Crystal  Space group  Functional  Result
fcc gold  -  DFT (PBE)  unit cell volume (4 atoms) 71.69 Å³
ThCu4Au  F-43m  DFT (r2SCAN)  conventional cell volume (Z = 4) 374.9 Å³
trigonal ordered Mg0.5Zn3.5SO3  P3m1  SevenNet-l3i5 (machine-learned potential)  unit cell volume 224.6 Å³; number of atoms in the cell 16
monoclinic niobium diselenide  C2/m  rev-vdW-DF2  unit cell volume 132.3 Å³; number of atoms in the cell 6; volume per atom 22.05 Å³
orthorhombic Ag3CaGa2  Cmmm  DFT (r2SCAN)  cell volume V 233.8 Å³; number of formula units Z 2; volume per atom 19.48 Å³
cubic trinickel tetrasulfide  Fd-3m  LAK  unit cell volume 920.1 Å³; number of atoms in the cell 56; volume per atom 16.43 Å³
tetragonal Ru2TaTi  P4/mmm  DFT (PBEsol)  volume of the unit cell 59.18 Å³; number of formula units Z 1
Cu3Au-type MnNi3  -  DFT (PBE)  volume of the conventional unit cell (Z = 1) 45.34 Å³
chalcopyrite AgGaSe2  I-42d  DFT (PBE)  unit cell volume 411.9 Å³; number of atoms in the cell 16; volume per atom 25.74 Å³
hexagonal Fe6GaGe  P-6m2  PET-OMat-S (machine-learned potential)  unit cell volume (Z = 1) 96.52 Å³; volume per atom 12.07 Å³
NaRbK2OI2  I4mm  r2SCAN+D3(BJ)  unit cell volume (Z = 2) 464.7 Å³
FeNbTe3  P21/m  DFT (r2SCAN)  unit cell volume 283.2 Å³; number of atoms in the cell 10
cubic aluminum monotelluride  Fm-3m  rVV10  unit cell volume 210.7 Å³; number of formula units Z 4; volume per atom 26.34 Å³
monoclinic In2Mg2Se5  Pm  r2SCAN+rVV10  volume of the unit cell (18 atoms) 462.1 Å³
monoclinic ordered Sn0.2Si0.8  Cm  GFN1-xTB (tight binding)  unit cell volume (20 atoms) 474.0 Å³
hexagonal BaCuIn  P-6m2  DFT (r2SCAN)  conventional cell volume (3 atoms) 90.10 Å³
hexagonal C2MgPTi4  P-6m2  PET-OMat-S (machine-learned potential)  unit cell volume (Z = 1) 112.8 Å³
monoclinic Au3IrPd2  C2/m  BLYP  unit cell volume (Z = 2) 213.0 Å³; volume per atom 17.75 Å³
orthorhombic BrI2Rb3  Immm  r2SCAN+rVV10  unit cell volume (Z = 2) 549.4 Å³
Zr3NiPd3As4  Pm  DFT (r2SCAN)  cell volume 194.6 Å³; number of formula units Z 1
tetragonal tantalum disilicide  I4/mmm  DFT (r2SCAN)  volume of the conventional unit cell 87.48 Å³; number of atoms in the cell 6; volume per atom 14.58 Å³
Ti3Pd4  I4/mmm  EAM (force field)  cell volume V 231.1 Å³; number of atoms in the cell 14
cubic Al5O12Sc3  Ia-3d  r2SCAN0  unit cell volume (160 atoms) 1563 Å³
monoclinic bismuth oxide  -  DFT (PBE)  unit cell volume (20 atoms) 333.4 Å³
hexagonal Ga3Ru2Y  P6/mmm  DFT (r2SCAN)  volume of the conventional unit cell 101.7 Å³; number of atoms in the cell 6; volume per atom 16.96 Å³
tetragonal zirconium digermanide  I4/mmm  rSCAN  cell volume 108.0 Å³; number of atoms in the cell 6; volume per atom 18.00 Å³
triclinic AgKMgSSe  P-1  SOGGA  cell volume 252.7 Å³; number of formula units Z 2
SmIrIn  Pnma  DFT (r2SCAN)  conventional cell volume (12 atoms) 262.7 Å³
Na3VO4  P-43m  PET-OMat-S (machine-learned potential)  unit cell volume 123.3 Å³; number of atoms in the cell 8
orthorhombic CaMgZn  Pnma  DFT (PBE)  cell volume V (Z = 4) 298.9 Å³; volume per atom 24.91 Å³
Al2SbP  P-4m2  PET-MAD-S 1.6 (machine-learned potential)  unit cell volume 98.89 Å³; number of formula units Z 1
monoclinic AlGa2InSb4  Cm  DFT (LDA)  conventional cell volume 471.1 Å³; number of formula units Z 2; volume per atom 29.44 Å³